Compound & Space group & Theory & Result \\
\hline
GaAl7N2As6 & Pm & PET-OMAD-S (machine-learned potential) & unit cell volume (16 atoms) 309.6 Å³; volume per atom 19.35 Å³ \\
RbAgBr$_{2}$ & R-3m & r2SCAN0+SOC & cell volume V (hexagonal axes, Z = 3) 374.9 Å³ \\
ScYAl$_{2}$O$_{6}$ & Imm2 & DFT-PBEsol & cell volume V (20 atoms) 195.5 Å³ \\
AsSe & P21/c & r2SCAN+rVV10 & volume of the unit cell 218.3 Å³; number of formula units Z 4 \\
famatinite (Cu$_{3}$SbS$_{4}$) & - & DFT-HSE06 & unit cell volume (16 atoms) 315.4 Å³ \\
Ba$_{3}$Bi$_{2}$Se$_{6}$ & C2/m & r2SCAN+rVV10 & unit cell volume 712.1 Å³; number of formula units Z 2 \\
BaSrPb$_{2}$O$_{6}$ & P4mm & DFT (LDA) & conventional cell volume 154.7 Å³; number of formula units Z 1 \\
2H-WSe$_{2}$ & - & DFT (LDA) & unit cell volume 116.8 Å³; number of formula units Z 2 \\
AgHgSBr & Pmma & r2SCAN+rVV10 & unit-cell volume 417.0 Å³; number of formula units Z 4 \\
Hg$_{2}$SSe & P3m1 & PET-OMat-S+D3(BJ) (machine-learned potential) & conventional cell volume 110.9 Å³; number of formula units Z 1 \\
Ba$_{2}$CoZnN & P4/mmm & SCAN+rVV10 & unit-cell volume 116.4 Å³; number of atoms in the cell 5 \\
Y$_{2}$InGaN$_{4}$ & Amm2 & PET-MAD-S 1.6 (machine-learned potential) & unit cell volume 252.1 Å³; number of formula units Z 2; volume per atom 15.76 Å³ \\
Mg$_{2}$HgZnS$_{4}$ & R3m & DFT-PBEsol & cell volume (hexagonal axes) 537.1 Å³; number of formula units Z 3 \\
SbP$_{3}$N$_{6}$ & P-43m & r2SCAN+rVV10 & unit cell volume (Z = 4) 567.6 Å³; volume per atom 14.19 Å³ \\
ordered Ba$_{0.5}$Sr$_{0.5}$Se$_{0.75}$Te$_{0.25}$ & Pmmm & DFT-PBEsol & cell volume V (8 atoms) 276.1 Å³ \\
InS & Pm-3m & PET-MAD-S 1.6 (machine-learned potential) & cell volume V 41.11 Å³; number of atoms in the cell 2 \\
Sn$_{3}$Ge$_{3}$Pb$_{2}$ & R3m & PET-MAD-S 1.6 (machine-learned potential) & cell volume (hexagonal axes) 774.6 Å³; number of formula units Z 3 \\
Zr$_{4}$CO & P2/m & DFT-r2SCAN & unit cell volume 100.1 Å³; number of atoms in the cell 6 \\
ordered Hf$_{0.5}$Zr$_{0.5}$O$_{2}$ & Pm & DFT-r2SCAN & unit-cell volume 67.68 Å³; number of atoms in the cell 6; volume per atom 11.28 Å³ \\
InGaP2 & R3m & DFT-PBEsol & unit cell volume (hexagonal axes) 545.2 Å³; number of formula units Z 6; volume per atom 22.72 Å³ \\
BaCO$_{3}$ & Imm2 & DFT-PBEsol & unit cell volume 157.0 Å³; number of formula units Z 2; volume per atom 15.70 Å³ \\
Ca$_{3}$Lu$_{4}$O$_{9}$ & R32 & DFT-PBEsol & cell volume (hexagonal axes) 681.8 Å³; number of atoms in the cell 48 \\
Al$_{3}$BN$_{4}$ & P6$_{3}$mc & PET-OMat-S (machine-learned potential) & volume of the conventional unit cell 150.0 Å³; number of atoms in the cell 16; volume per atom 9.373 Å³ \\
VTaO$_{4}$ & P-4m2 & PET-OMat-S (machine-learned potential) & unit cell volume 61.98 Å³; number of atoms in the cell 6 \\